DFT results

We ran r²SCAN on Ti3GaC2 in P63/mmc and found that its calculated band gap is 0.00 eV. When Au3Ca2Sn2 in No. 166 is calculated with r²SCAN, the ε′(633 nm) is -2.6 and the imaginary relative permittivity (2nk) at 633 nm is 22. When electrons as charge carriers in alpha-H2O4U is calculated with r2SCAN + spin-orbit coupling (remark: The electrons are so heavy that they may hop rather than move in bands, which the calculation assumes), the thermopower at 600 K for a doping level of 1e+18 cm⁻³ is -797 μV K⁻¹, the thermopower at 600 K for a doping level of 1e+19 cm⁻³ is -598 μV K⁻¹, the thermopower at 600 K for a doping level of 1e+20 cm⁻³ is -400 μV K⁻¹ and the thermopower at 600 K for a doping level of 1e+21 cm⁻³ is -202 μV K⁻¹. We ran r²SCAN on ZrAgSi in P-6m2 and found that its ε2^inter(3 eV) is 15 and its ε2^inter(5 eV) is 11. When substitutional manganese on the tungsten site (Mn(W)) in 2H-Se2W is calculated with r2SCAN+rVV10 with HSE06 band edges, the number of unpaired electrons per defect of charge +1 is 0.00, the number of unpaired electrons per defect of charge 0 is 1, the number of unpaired electrons per defect of charge -1 is 2 and the number of unpaired electrons per defect of charge -2 is 3. We ran r²SCAN on Y2RhAuIn4 in Amm2 and found that its ε2^inter(0.5 eV) is 44, its ε2^inter(0.75 eV) is 31, its ε2^inter(1 eV) is 30, its ε2^inter(1.25 eV) is 24, its ε2^inter(1.5 eV) is 24 and its ε2^inter(2 eV) is 20. We ran r²SCAN on LaPt2Si2 in P4/nmm and found that its abs. cross section per particle volume (small sphere in water, 400–700 nm) is 19 μm²/μm³ and its abs. cross section per particle volume (small sphere in water, 700–1350 nm) is 7.9 μm²/μm³. When Cr3FeMn2O8 in No. 166 is calculated with r2SCAN+U, the separation of the two highest valence bands in the VBM spin channel is 0.01 eV.